YRh₃Bi₂ [P6/mmm] / rev-vdW-DF2 / unit-cell volume 131.0 Å³ / number of formula units Z 1